Task: estimate the r2SCAN+rVV10 result for CsDyZnSe3 (space group Cmcm, no. 63).
Answer: one-dimensional rms displacement of Cs atoms at 298 K 0.147 Å, one-dimensional rms displacement of Dy atoms at 298 K 0.100 Å, one-dimensional rms displacement of Zn atoms at 298 K 0.115 Å and one-dimensional rms displacement of Se atoms at 298 K 0.103 Å

Q: What does r2SCAN give for LaMg2Ni (space group Cmcm, no. 63)?
A: The one-dimensional rms displacement of La atoms at 298 K is 0.110 Å, the one-dimensional rms displacement of Mg atoms at 298 K is 0.109 Å and the one-dimensional rms displacement of Ni atoms at 298 K is 0.123 Å.

Task: estimate the r2SCAN+U result for BaNiP2O7 (space group P-1, no. 2).
Answer: one-dimensional rms displacement of Ba atoms at 298 K 0.091 Å, one-dimensional rms displacement of Ni atoms at 298 K 0.085 Å, one-dimensional rms displacement of P atoms at 298 K 0.078 Å and one-dimensional rms displacement of O atoms at 298 K 0.100 Å

Task: estimate the r2SCAN result for Ni4Ge3Si (space group P21/m, no. 11).
Answer: one-dimensional rms displacement of Ni atoms at 298 K 0.073 Å, one-dimensional rms displacement of Ge atoms at 298 K 0.072 Å and one-dimensional rms displacement of Si atoms at 298 K 0.075 Å

Q: What does r2SCAN give for Lu4Zr3O12 (space group P1, no. 1)?
A: The one-dimensional rms displacement of Lu atoms at 298 K is 0.065 Å, the one-dimensional rms displacement of Zr atoms at 298 K is 0.062 Å and the one-dimensional rms displacement of O atoms at 298 K is 0.077 Å.

Task: estimate the r2SCAN+rVV10 result for Mo2SeS3 (space group P3m1, no. 156).
Answer: one-dimensional rms displacement of Mo atoms at 298 K 0.065 Å, one-dimensional rms displacement of Se atoms at 298 K 0.073 Å and one-dimensional rms displacement of S atoms at 298 K 0.075 Å

Q: What does r2SCAN give for Ti3Se (space group Cmcm, no. 63)?
A: The one-dimensional rms displacement of Ti atoms at 298 K is 0.073 Å and the one-dimensional rms displacement of Se atoms at 298 K is 0.066 Å.

Q: What does r2SCAN give for MgGeF6 (space group R-3)?
A: The one-dimensional rms displacement of Mg atoms at 298 K is 0.082 Å, the one-dimensional rms displacement of Ge atoms at 298 K is 0.073 Å and the one-dimensional rms displacement of F atoms at 298 K is 0.105 Å.

Q: What does r2SCAN give for Bi2Mg4O9 (space group P-3c1, no. 165)?
A: The one-dimensional rms displacement of Bi atoms at 298 K is 0.058 Å, the one-dimensional rms displacement of Mg atoms at 298 K is 0.072 Å and the one-dimensional rms displacement of O atoms at 298 K is 0.074 Å.

Task: estimate the r2SCAN result for Na2PtH4 (space group I4/mmm, no. 139).
Answer: one-dimensional rms displacement of Na atoms at 298 K 0.144 Å, one-dimensional rms displacement of Pt atoms at 298 K 0.114 Å and one-dimensional rms displacement of H atoms at 298 K 0.191 Å

Q: What does r2SCAN give for Pd25Ge9 (space group P-3, no. 147)?
A: The one-dimensional rms displacement of Pd atoms at 298 K is 0.099 Å and the one-dimensional rms displacement of Ge atoms at 298 K is 0.092 Å.

Q: What does r2SCAN give for Cu2In2TeS3 (space group C2, no. 5)?
A: The one-dimensional rms displacement of Cu atoms at 298 K is 0.133 Å, the one-dimensional rms displacement of In atoms at 298 K is 0.108 Å, the one-dimensional rms displacement of Te atoms at 298 K is 0.103 Å and the one-dimensional rms displacement of S atoms at 298 K is 0.103 Å.